Computed values

Formula, Space group, Method, Volume [A^3/atom]
Ru2CuNiAl4, P4mm, r2SCAN+rVV10, 13